DFT results

Our DFT code (r2SCAN) gives CdTe, doped with 10^18.3 cm⁻³ Li and 10^17 cm⁻³ Cl, grown at 625 °C with anion share 0.8 a log10 of the p-type carrier density in 1/cm³ of 18.12, an acceptor transition level relative to the VBM of 0.0498 eV and a μ − μ$_{sat}$ of 0.0620 eV. VASP (PBEsol with hybrid band edges) gives WS2, doped with 10^20.6 cm⁻³ Ta, grown at 525 °C with anion share 0.6 and 10^0 bar of hydrogen (remark: hydrogen from H2 or its compound with the anion, whichever gives it the lower chemical potential) a log10 of the p-type carrier density in 1/cm³ of 20.54, an acceptor transition level relative to the VBM of 0.203 eV, a log₁₀ of the charge carried by compensating defects in e per cm³ of 15.46 and a μ − μ$_{sat}$ of 0.284 eV. VASP (PBEsol) gives GaAs, doped with 10^17.4 cm⁻³ Zn, grown at 400 °C with anion share 0.7 a log10 of the p-type carrier density in 1/cm³ of 17.37, a solid solubility as log10(atoms/cm³) of 20.35 and a μ − μ$_{sat}$ of -0.773 eV. HSE06 defect energies with mass action predicts that MoTe2, doped with 10^16.5 cm⁻³ Ti, grown at 725 °C with anion share 1 has a log10 of the p-type carrier density in 1/cm³ of 16.48. VASP (PBEsol with hybrid band edges) gives Ga-doped Ge (10^18 cm⁻³) grown at 800 °C a log10 of the p-type carrier density in 1/cm³ of 18.00, an acceptor transition level relative to the VBM of 0.00817 eV, a solid solubility as log10(atoms/cm³) of 20.58 and a μ − μ$_{sat}$ of -1.09 eV. VASP (PBEsol) gives a sample of ZnTe grown at 1000 °C (anion share 0.75) with 10^17.26 Cu and 10^17.5 S dopant atoms per cubic centimeter a log10 of the p-type carrier density in 1/cm³ of 19.19, a log₁₀ of the charge carried by compensating defects in e per cm³ of 13.53, a solid solubility as log10(atoms/cm³) of 20.51 and a μ − μ$_{sat}$ of -0.825 eV. VASP (PBEsol with hybrid band edges) predicts that CuI, doped with 10^20.7 cm⁻³ Li and 10^19.5 cm⁻³ Ag, grown at 350 °C with anion share 1 has a log10 of the p-type carrier density in 1/cm³ of 19.51, an acceptor transition level relative to the VBM of 0.150 eV, a log₁₀ of the charge carried by compensating defects in e per cm³ of 17.95, a solid solubility as log10(atoms/cm³) of 21.44 and a μ − μ$_{sat}$ of -0.0912 eV. HSE06 defect energies in mass action predicts that GaSe, doped with 10^17.5 cm⁻³ Cd, grown at 600 °C with anion share 1 has a log10 of the p-type carrier density in 1/cm³ of 16.04. Our DFT code (r2SCAN) predicts that GaSb with 40% AlSb, doped with 10^18.85 cm⁻³ Be, grown at 700 °C with anion share 0.85 and 10^−3 bar of hydrogen, annealed at 350 °C has a log10 of the p-type carrier density in 1/cm³ of 18.85, a log₁₀ of the charge carried by compensating defects in e per cm³ of 14.39, a solid solubility as log10(atoms/cm³) of 20.45 and a μ − μ$_{sat}$ of -0.682 eV. VASP (PBEsol with hybrid band edges) predicts that CuI–20% CuBr solid solution with 10^17.3 cm⁻³ Li doping, grown at 270 °C (anion share 1) has a log10 of the p-type carrier density in 1/cm³ of 18.96 and a log₁₀ of the charge carried by compensating defects in e per cm³ of 17.49. Our DFT code (r2SCAN) predicts that SnS with Li impurities at 10^18.82 cm⁻³, grown at 450 °C under conditions corresponding to 1 on a scale from anion-poor (0) to anion-rich (1) has a log10 of the p-type carrier density in 1/cm³ of 19.93, a log₁₀ of the charge carried by compensating defects in e per cm³ of 12.36 and a μ − μ$_{sat}$ of -0.374 eV. VASP (PBEsol with hybrid band edges) gives 4H-SiC co-doped with Al (10^20.3 cm⁻³) and Ge (10^19.8 cm⁻³) and grown at 1400 °C with an anion share of 1 a log10 of the p-type carrier density in 1/cm³ of 16.99, a log₁₀ of the charge carried by compensating defects in e per cm³ of 19.18 and a μ − μ$_{sat}$ of 0.660 eV. Our DFT code (r2SCAN) predicts that WSe$_2$ with Nb impurities at 10^20.6 cm⁻³, grown at 1100 °C under conditions corresponding to 0.6 on a scale from anion-poor (0) to anion-rich (1) has a log10 of the p-type carrier density in 1/cm³ of 20.60, an acceptor transition level relative to the VBM of 0.0823 eV, a solid solubility as log10(atoms/cm³) of 21.08 and a μ − μ$_{sat}$ of -0.328 eV. VASP (PBEsol with hybrid band edges) predicts that SnSe with Na impurities at 10^17.5 cm⁻³, grown at 400 °C under conditions corresponding to 1 on a scale from anion-poor (0) to anion-rich (1) has a log10 of the p-type carrier density in 1/cm³ of 18.58, a log₁₀ of the charge carried by compensating defects in e per cm³ of 12.62 and a μ − μ$_{sat}$ of -0.473 eV. VASP (PBEsol) gives a crystal of BP with beryllium doping of 10^19.2 per cm³, thermally annealed at 925 °C following 1100 °C growth at anion share 0.8 under hydrogen at 10^−2 bar a log10 of the p-type carrier density in 1/cm³ of 19.20, an acceptor transition level relative to the VBM of 0.0710 eV, a solid solubility as log10(atoms/cm³) of 19.09 and a μ − μ$_{sat}$ of 0.0439 eV. HSE (33% exact exchange) defect energies in mass action gives 550 °C-annealed GaAs with a GaP content of 50% and zinc doping of 10^18.25 cm⁻³ (growth conditions: 600 °C, anion share 0.57, 10^−1 bar hydrogen) a log10 of the p-type carrier density in 1/cm³ of 18.12, a log₁₀ of the charge carried by compensating defects in e per cm³ of 13.12, a solid solubility as log10(atoms/cm³) of 18.97 and a μ − μ$_{sat}$ of -0.257 eV.